Computed values

According to r2SCAN, NaScMo2O8 in #164 has an energy above the hull (EAH) of 10 meV atom⁻¹, an atomisation energy per atom of 5.79 eV atom⁻¹ and a density of 3.46 g/cc.
According to r2SCAN, CsMo3S3 in P63/m has an ε2^inter(0.5 eV) of 0.00, an ε2^inter(0.75 eV) of 0.00, an ε2^inter(1 eV) of 0.00, an ε2^inter(1.25 eV) of 0.02, an ε2^inter(1.5 eV) of 0.75 and an ε2^inter(2 eV) of 2.9.
At the r2SCAN level, EuTiO3Cl in #12 shows a mean atoms-in-molecules (AIM) charge on Eu of 2.09 e, a mean atoms-in-molecules (AIM) charge on Ti of 2.34 e, a mean atoms-in-molecules (AIM) charge on O of -1.23 e and a mean atoms-in-molecules (AIM) charge on Cl of -0.75 e.
According to r2SCAN, Na4TlIn3O8 in #166 has an energy above the hull (EAH) of 5 meV atom⁻¹, an atomisation energy per atom of 3.98 eV atom⁻¹, a density of 6.31 g/cc and a formation energy per atom including spin-orbit coupling of -1.701 eV atom⁻¹.
According to r2SCAN, Na3Eu(CO3)3 in #40 has a stiffness matrix element C11 of 135 GPa, a stiffness matrix element C12 of 34.8 GPa, a stiffness matrix element C13 of 42.0 GPa, a stiffness matrix element C22 of 124 GPa, a stiffness matrix element C23 of 41.6 GPa and a stiffness matrix element C33 of 73.5 GPa.
According to r²SCAN+rVV10, Ca2PCl in #15 has an energy separation between the two highest valence bands of 0.12 eV.
At the HSE06 level, scrutinyite (PbO2) shows a computed direct band gap of 0.20 eV.
According to r2SCAN, RhPSe in #198 has a shear modulus G of 104 GPa, a Young's modulus (Y) of 257 GPa, a Poisson's ratio σ of 0.23, a density of 7.15 g/cc, an incompressibility K of 159 GPa and a universal elastic anisotropy index of 0.30. Experimentally, it has a density of 7.26 g/cm³ (pyrite type, 298 K, ordered, X-ray density).
At the r2SCAN level, Ga13Sn3 in Amm2 shows a Fermi-level DOS projected onto Ga 4s orbitals (per eV per Ga atom) of 0.091, a Fermi-level DOS projected onto Ga 4p orbitals (per eV per Ga atom) of 0.28, a Fermi-level DOS projected onto Sn 5s orbitals (per eV per Sn atom) of 0.077 and a Fermi-level DOS projected onto Sn 5p orbitals (per eV per Sn atom) of 0.35.
At the r2SCAN level, FeNiRh2 in I-4m2 shows a Fermi-level DOS projected onto Fe 3d orbitals (per eV per Fe atom) of 0.55, a Fermi-level DOS projected onto Ni 3d orbitals (per eV per Ni atom) of 0.75 and a Fermi-level DOS projected onto Rh 4d orbitals (per eV per Rh atom) of 1.34.
At the rMS-RPBEl level, Sc6BCSn2 in #225 shows a density of states within about 0.4 eV of the Fermi energy of 0.359 states/eV per atom and a mixing energy relative to Sc3BSn and Sc3CSn in the Pm-3m structure of -7.770 meV atom⁻¹.
According to r²SCAN+rVV10, a ZrCoBi(110)/germanium monosulfide (001) stack has an ideal work of separation of 1.01 J/m², a shortest interatomic distance across the interface of 2.16 Å and an interface dipole potential step ΔV of -0.325 eV.
At the r2SCAN level, Hf2B3 in #63 shows a real part of the dielectric constant at a wavelength of 633 nm of 6.0 and an imaginary permittivity ε″ at 633 nm of 16.
According to SevenNet-l3i5 (machine-learned potential), TaNb2MoCo2 in Fmm2 has a min. optical phonon freq. at Γ (imag. as negative) of 75.26 cm-1.
At the Boltzmann equation in r²SCAN, with Mg's mass set to 65.4 level, BiMgO3 in R3 (temperature: 300, mass of: Mg, mass: 65.4) shows a share of κ_lat due to interband phonon tunnelling at room temperature (r2SCAN, Boltzmann equation, mass substitution on one element) of 11.00 %, a four-phonon scattering fraction for heat-carrying modes at room temperature from the Boltzmann transport equation with r2SCAN and an altered atomic mass for one element of 6.0 %, a κ-weighted median phonon MFP at room temperature with mass substitution on one element (Boltzmann transport, r2SCAN meta-GGA) of 61.4 nm, an a-axis lattice thermal conductivity κ_lat at room temperature with mass substitution on one element (r2SCAN, phonon BTE) of 3.52 W m⁻¹ K⁻¹, a r2SCAN lattice thermal conductivity κ_lat in the b direction at room temperature from the Boltzmann transport equation with one element's mass altered of 3.52 W m⁻¹ K⁻¹ and a κL along c at room temperature (r2SCAN BTE, mass of one atomic species changed) of 3.62 W m⁻¹ K⁻¹.
At the PBEsol level, CaZrP2O8 in #164 (remark: without LO-TO splitting) shows a maximum zone-center phonon frequency (no LO-TO splitting) of 1177 cm-1.